First-principles data

formula  functional  result
Ima2 Ba2In2O5(100) on Pm-3m BaSnO3(100)  r2SCAN+rVV10  minimum distance across the interface d_min 1.95 angstrom
MoTe2(0001) [P63/mmc] covered by Ag3Sn(100) [Pmmn]  r2SCAN+rVV10  minimum distance across the interface d_min 3.00 angstrom; interface dipole potential 0.30 eV
SrBi2O4(100) [C2/m] covered by MgB2(10-11) [P6/mmm]  r2SCAN+rVV10  minimum distance across the interface d_min 1.40 angstrom; interface dipole potential 1.40 eV
InGaSb2(001) [P-4m2] [zincblende (100)] covered by CuInTe2(001) [I-42d], coincidence cell 3  r2SCAN+rVV10  closest atomic contact across the interface 2.53 angstrom
Nd2O2Se(0001) [P-3m1] covered by TaB2(0001) [P6/mmm]  r2SCAN+rVV10  minimum distance across the interface d_min 2.00 angstrom; interface dipole potential 2.00 eV
Zn2SnO4(001) [Imma] [spinel (100)] covered by Ir(100) [Fm-3m]  r2SCAN+rVV10  minimum distance across the interface d_min 2.14 angstrom
Ca2Ta2O7(100) [Fd-3m] covered by ZrRu(100) [Pm-3m]  r2SCAN+rVV10  minimum distance across the interface d_min 2.03 angstrom; interface dipole potential 0.62 eV
Si(100) [Fd-3m] covered by CuI(100) [F-43m]  r2SCAN+rVV10  minimum distance across the interface d_min 2.26 angstrom; interface dipole potential 0.631 eV
Ba4As2O(101) [I4/mmm] covered by Cr3C(010) [Pnma], coincidence cell 2  r2SCAN+rVV10  minimum distance across the interface d_min 2.44 angstrom; interface dipole potential 2.96 eV
SiO2(01-11) [P3221] covered by Ir3Ge7(110) [Im-3m]  r2SCAN+rVV10  minimum distance across the interface d_min 1.79 angstrom
Ba4Sb2O(001) [I4/mmm] covered by GeO2(10-11) [P3121]  r2SCAN+rVV10  minimum distance across the interface d_min 2.16 angstrom
SrS(100) [Fm-3m] covered by MoTe2(001) [P21/m]  r2SCAN+rVV10  minimum distance across the interface d_min 3.57 angstrom; interface dipole potential 0.407 eV
Bi2O2Se(103) [I4/mmm] covered by MgB2(10-10) [P6/mmm]  r2SCAN+rVV10  minimum distance across the interface d_min 1.37 angstrom; interface dipole potential 0.828 eV
HfZrO4(10-2) [P21] [ferroelectric hafnia (210)] covered by LaZn(110) [Pm-3m]  r2SCAN+rVV10  minimum distance across the interface d_min 2.42 angstrom; interface dipole potential 0.0570 eV
NaHF2(11-20) [R-3m] covered by SiO2(10-10) [P3221], coincidence cell 3  r2SCAN+rVV10  minimum distance across the interface d_min 1.02 angstrom
Fd-3m ZnAl2O4(111) on P63mc GaN(11-20)  r2SCAN+rVV10  minimum distance across the interface d_min 1.78 angstrom
Na2PtO2(001) [Immm] covered by TiB2(10-12) [P6/mmm]  r2SCAN+rVV10  minimum distance across the interface d_min 2.02 angstrom; interface dipole potential 2.39 eV
AlN(10-10) [P63mc] covered by Ta2Si(101) [I4/mcm]  r2SCAN+rVV10  minimum distance across the interface d_min 1.86 angstrom; interface dipole potential 0.235 eV
Li2Te(110) [Fm-3m] covered by PtSe2(0001) [P-3m1], coincidence cell 2  r2SCAN+rVV10  minimum distance across the interface d_min 2.75 angstrom; interface dipole potential 0.277 eV
Immm V3B4(112) on R-3m RbYS2(0001)  r2SCAN+rVV10  minimum distance across the interface d_min 3.37 angstrom; interface dipole potential 2.87 eV
Ag3PS4(100) [Pmn21] covered by Ag2O(100) [Pn-3m]  r2SCAN+rVV10  minimum distance across the interface d_min 2.14 angstrom
Ba2ZrO4(001) [I4/mmm] covered by TaRu(101) [P4/mmm]  r2SCAN+rVV10  minimum distance across the interface d_min 1.97 angstrom; interface dipole potential 4.32 eV
BaTiO3(100) [Amm2] covered by Fe3O4(100) [Fd-3m]  r2SCAN+rVV10  minimum distance across the interface d_min 1.91 angstrom; interface dipole potential -0.891 eV
In4Se3(010) [Pnnm] covered by NbSi2(0001) [P6222]  r2SCAN+rVV10  minimum distance across the interface d_min 2.69 angstrom; interface dipole potential -0.114 eV